Calculated properties

| Crystal | Space group | Theory | Result |
|---|---|---|---|
| Sr2Zn4AlGe3 | P-4m2 | DFT (r2SCAN) | electrons per atom (filled shells, Ge 4p) 3.9; band centre from the Fermi level (filled shells, Ge 4p) -2.89 eV |
| Rb$_{6}$CaO$_{4}$ | P6$_{3}$mc | DFT (r2SCAN) | electrons per atom (filled shells, Rb 4p) 6.0; band centre from the valence band top (filled shells, Rb 4p) -11.03 eV; electrons per atom (filled shells, O 2p) 5.4; band centre from the valence band top (filled shells, O 2p) -0.52 eV |
| BaNdAgTe$_{2}$Se | Cmcm | r2SCAN+rVV10 | electrons per atom (filled shells, Ag 4d) 9.8; band centre from the valence band top (filled shells, Ag 4d) -4.12 eV; electrons per atom (filled shells, Ba 5p) 6.0; band centre from the valence band top (filled shells, Ba 5p) -13.23 eV; electrons per atom (filled shells, Nd 5d) 2.0; electrons per atom (filled shells, Te 5s) 1.8 |
| Ca2AlRhO5 | Cmc21 | DFT (r2SCAN) | electrons per atom (filled shells, Al 3p) 0.7; band centre from the valence band top (filled shells, Al 3p) -5.10 eV; electrons per atom (filled shells, Rh 4d) 7.4; band centre from the valence band top (filled shells, Rh 4d) -2.36 eV; electrons per atom (filled shells, O 2p) 5.2; band centre from the valence band top (filled shells, O 2p) -3.69 eV |